DFT results

Calculations on LiGaSi2O6 clinopyroxene (space group No. 15) with r2SCAN yield a conventional cell volume of 406.4 Å³, a number of formula units Z of 4 and a volume per atom of 10.16 Å³. With MACE-MPA-0 (machine-learned potential), we obtain for Zr2NbN3 (space group Immm) a cell volume of 141.9 Å³ and a number of formula units Z of 2. Calculations on CoNiGa2 (space group No. 225) with r2SCAN yield a conventional cell volume of 191.0 Å³, a number of formula units Z of 4 and a volume per atom of 11.94 Å³. With OFR2, we obtain for PtInSn (space group No. 216) a cell volume V (Z = 4) of 262.2 Å³ and a volume per atom of 21.85 Å³. Calculations on AgInSe2 (space group No. 166) with r2SCAN yield a cell volume V (hexagonal axes) of 270.7 Å³, a number of formula units Z of 3 and a volume per atom of 22.56 Å³. Calculations on Co3O4 (space group No. 227) with revPBE yield a unit cell volume (56 atoms) of 543.8 Å³ and a volume per atom of 9.710 Å³. Calculations on CuZrI6 (space group C2) with r²SCAN+rVV10 yield a unit cell volume (Z = 2) of 614.4 Å³ and a volume per atom of 38.40 Å³. Calculations on LaTh3C8 (space group No. 5) with r²SCAN+rVV10 yield a unit cell volume (Z = 2) of 380.6 Å³.